- hexagonal Mn$_{6}$Pd$_{6}$Ge$_{5}$ (P-62m, No. 189): PBE with spin-orbit coupling in second variation PBE magnetic anisotropy constant K 0.11 MJ/m³, PBE magnetic anisotropy energy (MAE) per magnetic atom 0.031 meV, orbital moment at the site with the largest magnetic moment (PBE) 0.011 μB